First-principles data

TeSO4 (space group Ima2) by r2SCAN => cell volume 357.2 Å³, number of formula units Z 4, volume per atom 14.88 Å³
hexagonal close-packed Lu by PBE+SOC => volume of the unit cell 57.95 Å³, number of atoms in the cell 2
Mg4InGa2 (space group P1) by r2SCAN => cell volume V 294.6 Å³, number of atoms in the cell 14
Mg4YSc3Ir2 (space group Amm2, #38) by PBEsol => conventional cell volume (Z = 2) 421.9 Å³
Pt2Sn4Bi3 (space group R-3m, #166) by r2SCAN => unit cell volume (hexagonal axes, Z = 3) 725.5 Å³, volume per atom 26.87 Å³
Be3Bi2P4 (space group P1) by r2SCAN+rVV10 => unit cell volume (72 atoms) 1446 Å³
Ti5Cu (space group Cmmm, #65) by PET-OMAD-S (machine-learned potential) (remark: doubtful: it relaxed to a cell whose proportions differ from the given one's by over 8%) => unit cell volume (Z = 2) 187.2 Å³, volume per atom 15.60 Å³
NbSe2 (space group Pa-3, #205) by rev-vdW-DF2 => unit cell volume (12 atoms) 259.6 Å³
BiCu23GaAs7S32 (space group P-42m) by r2SCANh => volume of the unit cell (Z = 1) 1188 Å³
Y3ZrF (space group Pm-3m, #221) by r2SCAN+rVV10 => cell volume V 119.2 Å³, number of formula units Z 1
ordered Cd0.5Zn0.5Se (space group P3m1, #156) by vdW-DF2 => cell volume 236.1 Å³, number of atoms in the cell 8, volume per atom 29.52 Å³
BaSr3Sb2O (space group I4mm, #107) by PBEsol => cell volume V 433.3 Å³, number of formula units Z 2, volume per atom 30.95 Å³
KYAlTaO6 (space group P4mm) by PBE => cell volume V (Z = 1) 120.2 Å³
Zr3Ge3N8 (space group Imm2, #44) by PBEsol => unit cell volume 339.7 Å³, number of formula units Z 2
Pb2SnS2Se (space group P-3m1) by PET-OMAD-S (machine-learned potential) => unit cell volume 155.1 Å³, number of formula units Z 1
Sn2GePb5 (space group Pm) by HSE06 => unit-cell volume 300.8 Å³, number of formula units Z 1